r2SCAN run on Ca3GaZn8 [#160] finished: N(E_F) = 0.38 per eV per atom
r2SCAN run on Hf4SnAsN2 [P-6m2] finished: N(E_F) = 0.27 per eV per atom
r2SCAN run on Ni4Pu [#12] finished: N(E_F) = 0.97 per eV per atom
r2SCAN run on AlAu6Ti5 [#71] finished: N(E_F) = 0.57 per eV per atom
r2SCAN run on Ce3Ni2Sn7 [#65] finished: N(E_F) = 0.42 per eV per atom
r2SCAN+rVV10 run on Ba5Bi5In4 [#104] finished: N(E_F) = 0.61 per eV per atom
r2SCAN run on Au2PdSc3 [#123] finished: N(E_F) = 0.60 per eV per atom
r2SCAN run on Ir6Ti3V [#11] finished: N(E_F) = 0.57 per eV per atom
r2SCAN run on KNb8O14 [#55] finished: N(E_F) = 0.14 per eV per atom
r2SCAN run on AlBaGa [#129] finished: N(E_F) = 0.16 per eV per atom
r2SCAN run on La2YAg2 [P4/mbm] finished: N(E_F) = 1.15 per eV per atom
r2SCAN run on Ca4Ga2Si5 [#10] finished: N(E_F) = 0.25 per eV per atom